Calculated properties

Within HSE, K2Ti2O5 in C2/m is found to have a calculated band gap of 5.05 eV.
trigonal In$_2$AlP$_3$ in #164 was studied in PET-OMAD-S (machine-learned potential), where its cell volume per atom equals 18.8 Å3/atom.